- FePdSb (space group P4/nmm, No. 129): DFT-PBEsol unit-cell volume (6 atoms) 97.84 Å³, volume per atom 16.31 Å³
- CuNb(BO$_3$)$_2$ (space group R$\bar{3}$, No. 148): DFT-r2SCAN unit-cell volume (hexagonal axes, Z = 3) 294.6 Å³
- YAP (YAlO$_3$): revPBE+D3 unit-cell volume 204.2 Å³, number of atoms in the cell 20
- GeSb$_2$Te$_4$ (space group R3m, No. 160): r²SCAN+rVV10 unit-cell volume (hexagonal axes, Z = 3) 653.9 Å³